- InSb₂O₄Br [#123]: r2SCAN hole mass (in the ab plane) 0.80 m_e, hole mass (along c) 0.90 m_e
- ZrSr₂F₈ [#12]: r2SCAN hole mass (along b) 12 m_e, hole mass (at 6° from the normal to the ab plane) 18 m_e, hole mass (at 6° from a) 50 m_e
- C₁₀H₉ClN₂O₆ [#2]: r2SCAN+rVV10 hole mass (along a) 1.8 m_e
- SmTl₂RbBr₆ [#146]: r2SCAN+rVV10 hole mass (in the ab plane) 2.0 m_e, hole mass (along c) 7.8 m_e
- C₈H₈N₂Na₂O₁₄U [#2]: r2SCAN+U hole mass (at 4° from a) 9.0 m_e, hole mass (at 6° from the normal to the ac plane) 41 m_e
- Li3CuI4 [I-42m]: r2SCAN+rVV10 hole mass (in the ab plane) 3.5 m_e, hole mass (along c) 4.0 m_e
- alpha-VTeO4 [P21/c]: r2SCAN+U+rVV10 hole mass (at 4° from the normal to the ab plane) 2.5 m_e, hole mass (along b) 12 m_e, hole mass (at 4° from a) 22 m_e
- rankinite (tricalcium disilicate): r2SCAN hole mass (at 5° from c) 2.5 m_e, hole mass (along b) 2.8 m_e, hole mass (at 5° from the normal to the bc plane) 11 m_e
- Lu2Ge2O7 [P-1]: r2SCAN hole mass (at 11° from [011]) 2.9 m_e, hole mass (at 17° from [11−1]) 4.6 m_e, hole mass (at 6° from [1−10]) 7.6 m_e
- TaAlCa₂O₆ [#99]: r2SCAN hole mass (in the ab plane) 4.2 m_e, hole mass (along c) 1.7 m_e
- CuRb₅Sb₂ [#166]: r2SCAN+rVV10 hole mass (in the ab plane) 1.7 m_e, hole mass (along c) 2.6 m_e
- NiBiSr₂O₆ [#87]: r2SCAN+U hole mass (in the ab plane) 1.6 m_e, hole mass (along c) 0.41 m_e
- CeBrCl2 [P21/m]: r2SCAN+U hole mass (along b) 13 m_e
- VTaBr₆ [#162]: r2SCAN+U+rVV10 hole mass (in the ab plane) 8.0 m_e, hole mass (along c) 0.45 m_e
- CrZnMg₃₀O₃₂ [#123]: r2SCAN+U hole mass (in the ab plane) 27 m_e
- LiFr₂H₃ [#63]: r2SCAN+rVV10 hole mass (along c) 1.9 m_e, hole mass (along b) 1.9 m_e, hole mass (along a) 2.0 m_e